monoclinic Li3MnRuO6 (lithium manganese ruthenium oxide) (No. 5); r2SCAN+U; magnitude of e²qQ/h at the Ru site 38.3 MHz; Ru NQR frequency ν_NQR (highest line) 11.2 MHz
triclinic C10H32CoN6O16S2 (No. 2); r2SCAN+U+rVV10; magnitude of e²qQ/h at the S site 0.776 MHz; S NQR frequency ν_NQR (highest line) 0.400 MHz
Sc3Mg3Rh2 (P-62m); r2SCAN; magnitude of e²qQ/h at the Mg site 7.26 MHz; Mg NQR frequency ν_NQR (highest line) 1.95 MHz; rhodium electric field gradient (V_zz) 4.26 ×10²¹ V/m²; (V_xx − V_yy)/V_zz at the Rh site 0.00
cubic Sc12Co6Al intermetallic (No. 204); r2SCAN; magnitude of e²qQ/h at the Co site 52.5 MHz; Co NQR frequency ν_NQR (highest line) 10.5 MHz; aluminum electric field gradient (V_zz) 0.00 ×10²¹ V/m²
tetragonal KNaIn2Br8 (potassium sodium indium bromide) (No. 119); r2SCAN+rVV10; magnitude of e²qQ/h at the Na site 0.425 MHz; Na NQR frequency ν_NQR (highest line) 0.213 MHz
orthorhombic ZrTa2NbB4 (zirconium tantalum niobium boride) (No. 25); r2SCAN; magnitude of e²qQ/h at the Nb site 30.0 MHz; Nb NQR frequency ν_NQR (highest line) 4.99 MHz
K7CaGd2B15O30 (R32); r2SCAN; magnitude of e²qQ/h at the Gd site 130 MHz; Gd NQR frequency ν_NQR (highest line) 64.9 MHz
LiAlPo2 (I-42d); r2SCAN+rVV10; magnitude of e²qQ/h at the Al site 0.685 MHz; Al NQR frequency ν_NQR (highest line) 0.205 MHz; polonium electric field gradient (V_zz) -64.7 ×10²¹ V/m²; (V_xx − V_yy)/V_zz at the Po site 0.71
Ga2Al2GeO8 (C2/m); r2SCAN; magnitude of e²qQ/h at the Al site 2.84 MHz; Al NQR frequency ν_NQR (highest line) 0.786 MHz; germanium electric field gradient (V_zz) -8.82 ×10²¹ V/m²; (V_xx − V_yy)/V_zz at the Ge site 0.37; magnitude of e²qQ/h at the Ge site 41.8 MHz; Ge NQR frequency ν_NQR (highest line) 6.89 MHz
hexagonal Ti3MnAl3Ge2 (titanium manganese aluminum germanide) (No. 189); r2SCAN; magnitude of e²qQ/h at the Mn site 5.56 MHz; Mn NQR frequency ν_NQR (highest line) 1.67 MHz; aluminum electric field gradient (V_zz) -2.25 ×10²¹ V/m²; (V_xx − V_yy)/V_zz at the Al site 0.29; magnitude of e²qQ/h at the Al site 7.97 MHz; Al NQR frequency ν_NQR (highest line) 2.35 MHz
tetragonal CaY2InN (calcium yttrium indium nitride) (No. 123); r2SCAN; magnitude of e²qQ/h at the N site 0.153 MHz; N NQR frequency ν_NQR (highest line) 0.114 MHz
Zr4Ni2S (C2/m); r2SCAN; magnitude of e²qQ/h at the S site 1.89 MHz; S NQR frequency ν_NQR (highest line) 1.07 MHz
cubic Zr4Rh7Ga6 intermetallic (No. 229); r2SCAN; magnitude of e²qQ/h at the Ga site 1.01 MHz; Ga NQR frequency ν_NQR (highest line) 0.507 MHz
Cs4CuSb2Cl12 layered double perovskite; r2SCAN+U+rVV10; magnitude of e²qQ/h at the Sb site 97.6 MHz; Sb NQR frequency ν_NQR (highest line) 28.4 MHz
Hf2TiRh5 (Pbam); r2SCAN; magnitude of e²qQ/h at the Ti site 15.5 MHz; Ti NQR frequency ν_NQR (highest line) 3.15 MHz
ludwigite-type MgFe2O2(BO3); r2SCAN+U; magnitude of e²qQ/h at the B site 2.66 MHz; B NQR frequency ν_NQR (highest line) 1.33 MHz
tetragonal Ba2ScPd3As4 (barium scandium palladium arsenide) (No. 115); r2SCAN; magnitude of e²qQ/h at the Sc site 11.2 MHz; Sc NQR frequency ν_NQR (highest line) 2.40 MHz
orthorhombic Rb2PdBr3Cl (No. 38); r2SCAN+rVV10; magnitude of e²qQ/h at the Cl site 32.7 MHz; Cl NQR frequency ν_NQR (highest line) 16.4 MHz
tetragonal HfTi5In2 intermetallic (No. 139); r2SCAN; magnitude of e²qQ/h at the In site 152 MHz; In NQR frequency ν_NQR (highest line) 25.4 MHz
monoclinic BaSrRhO3 (barium strontium rhodium oxide) (No. 12); r2SCAN; magnitude of e²qQ/h at the Sr site 9.63 MHz; Sr NQR frequency ν_NQR (highest line) 1.53 MHz; rhodium electric field gradient (V_zz) -11.0 ×10²¹ V/m²; (V_xx − V_yy)/V_zz at the Rh site 0.97
ScCoIn2 (Cmcm); r2SCAN; magnitude of e²qQ/h at the Co site 47.4 MHz; Co NQR frequency ν_NQR (highest line) 10.0 MHz; indium electric field gradient (V_zz) -11.4 ×10²¹ V/m²; (V_xx − V_yy)/V_zz at the In site 0.27; magnitude of e²qQ/h at the In site 212 MHz; In NQR frequency ν_NQR (highest line) 35.1 MHz
tetragonal RbK2VSe4 (rubidium potassium vanadium selenide) (No. 121); r2SCAN+rVV10; magnitude of e²qQ/h at the K site 4.23 MHz; K NQR frequency ν_NQR (highest line) 2.12 MHz; vanadium electric field gradient (V_zz) 0.131 ×10²¹ V/m²; (V_xx − V_yy)/V_zz at the V site 0.00; magnitude of e²qQ/h at the V site 0.165 MHz; V NQR frequency ν_NQR (highest line) 0.035 MHz
tetragonal sodium tantalate; r2SCAN; magnitude of e²qQ/h at the Ta site 43.1 MHz; Ta NQR frequency ν_NQR (highest line) 9.24 MHz
orthorhombic CaMg14Ga intermetallic (No. 38); r2SCAN; magnitude of e²qQ/h at the Ga site 24.0 MHz; Ga NQR frequency ν_NQR (highest line) 12.0 MHz
monoclinic Li3SnSiO4(BO3) (No. 11); r2SCAN; magnitude of e²qQ/h at the B site 2.61 MHz; B NQR frequency ν_NQR (highest line) 1.33 MHz
orthorhombic La2Zn2Al intermetallic (No. 65); r2SCAN; magnitude of e²qQ/h at the Zn site 15.7 MHz; Zn NQR frequency ν_NQR (highest line) 4.65 MHz; aluminum electric field gradient (V_zz) 2.09 ×10²¹ V/m²; (V_xx − V_yy)/V_zz at the Al site 0.17; magnitude of e²qQ/h at the Al site 7.42 MHz; Al NQR frequency ν_NQR (highest line) 2.21 MHz
trigonal LiCaBiF6 (lithium calcium bismuth fluoride) (No. 163); r2SCAN; magnitude of e²qQ/h at the Ca site 1.89 MHz; Ca NQR frequency ν_NQR (highest line) 0.405 MHz; bismuth electric field gradient (V_zz) -2.82 ×10²¹ V/m²; (V_xx − V_yy)/V_zz at the Bi site 0.00; magnitude of e²qQ/h at the Bi site 28.8 MHz; Bi NQR frequency ν_NQR (highest line) 4.79 MHz
monoclinic C8H7CuF3N4O4S (No. 9); r2SCAN+rVV10; magnitude of e²qQ/h at the S site 3.32 MHz; S NQR frequency ν_NQR (highest line) 1.74 MHz
tetragonal ThNi2Ge2 (thorium nickel germanide) (No. 139); r2SCAN; magnitude of e²qQ/h at the Ni site 2.35 MHz; Ni NQR frequency ν_NQR (highest line) 1.18 MHz; germanium electric field gradient (V_zz) 8.30 ×10²¹ V/m²; (V_xx − V_yy)/V_zz at the Ge site 0.00; magnitude of e²qQ/h at the Ge site 39.3 MHz; Ge NQR frequency ν_NQR (highest line) 6.56 MHz
tetragonal Ca2MnTiO6 (calcium manganese titanium oxide) (No. 87); r2SCAN+U; magnitude of e²qQ/h at the Mn site 5.38 MHz; Mn NQR frequency ν_NQR (highest line) 1.61 MHz; titanium electric field gradient (V_zz) 0.82 ×10²¹ V/m²; (V_xx − V_yy)/V_zz at the Ti site 0.00; magnitude of e²qQ/h at the Ti site 4.90 MHz; Ti NQR frequency ν_NQR (highest line) 1.05 MHz
double perovskite Mn2CrSbO6; r2SCAN+U; magnitude of e²qQ/h at the Cr site 6.62 MHz; Cr NQR frequency ν_NQR (highest line) 3.41 MHz; antimony electric field gradient (V_zz) 2.95 ×10²¹ V/m²; (V_xx − V_yy)/V_zz at the Sb site 0.24; magnitude of e²qQ/h at the Sb site 38.8 MHz; Sb NQR frequency ν_NQR (highest line) 11.5 MHz
HfAsTe (Immm); r2SCAN; magnitude of e²qQ/h at the As site 181 MHz; As NQR frequency ν_NQR (highest line) 91.1 MHz; tellurium electric field gradient (V_zz) 8.07 ×10²¹ V/m²; (V_xx − V_yy)/V_zz at the Te site 0.03